Pnnm CrB4(101) on R-3m KLaO2(10-14) by r2SCAN+rVV10 with HSE06 band edges (remark: this method failed a lab check: a barrier's change between two metals on one substrate) => electron barrier 2.37 eV, hole barrier 2.76 eV
monoclinic CsPO3 (P21/c, #14) by strained cells' stresses (r2SCAN+rVV10) => longitudinal modulus, as AMSET was given it 47 GPa
hexagonal B2Cl3I3 (P-6, #174), at 0.5 GPa by HSE06+D3 => lowest optical phonon at the zone centre (negative if imaginary) 29.87 cm⁻¹
Li2CeMnCl8 (P2/m) by r2SCAN+U+rVV10 shifted to the HSE06 gap => refractive index at long wavelengths 1.92, electronic permittivity 3.67, refractive index at 589 nm 1.83, birefringence at long wavelengths 0.182, birefringence at 589 nm 0.364, onset of direct absorption at 1 per μm 1.66 eV
cubic NpB6 (Pm-3m, #221) by r2SCAN meta-GGA => interband ε2 (3 eV) 6.6, interband ε2 (5 eV) 8.6
orthorhombic Li5Cu4V3S12 (P222, #16) by HSE06 hybrid DFT => net magnetic moment 0.00 μB per atom
tetragonal Bi4Ti3O12 by r2SCAN meta-GGA => hydrostatic bulk modulus 140 GPa
tetragonal CeRu4Sn6(100) (I-42m, #121), film thickness 10.3 Å by r2SCAN meta-GGA => surface energy 1.78 J/m²
rhombohedral CrHfN2 (R-3m, #166) by r2SCAN meta-GGA => mean Bader basin volume (Cr) 8.3 Å³, mean Bader basin volume (Hf) 10.3 Å³, mean Bader basin volume (N) 11.1 Å³
cubic Laves phase LuCo2 (Fd-3m, #227), NM calculation by r2SCAN meta-GGA => shear modulus 61.7 GPa, Young's modulus 164 GPa
monoclinic La8RhAg2 (C2/m, #12) by r2SCAN meta-GGA => interband ε2 (3 eV) 9.6, interband ε2 (5 eV) 4.5
LaAg2As2 (I4/mmm) by r2SCAN meta-GGA => reflectance (450 nm) 51 %, reflectance (550 nm) 51 %, reflectance (633 nm) 48 %, reflectance (650 nm) 48 %